Crystal; Symmetry; System; Functional; κL [W/m·K]; κ_lat without phonon-isotope scattering [W/m·K]; Lattice thermal conductivity including grain-boundary scattering (100 nm grains) [W/m·K]; Thermal diffusivity due to phonons [mm²/s]; Volumetric heat capacity at constant volume [MJ/(m³ K)]; Heat-capacity-weighted anharmonic phonon linewidth as a percentage of frequency
Gd2Mo3O12; C2/c; at 300 K; r2SCAN meta-GGA; 0.96; 0.96; 0.93; 0.43; 2.25; 7.1
CaLaNS; R3m; at 300 K; r2SCAN meta-GGA; 5.2; 5.2; 3.7; 2.9; 1.80; 2.2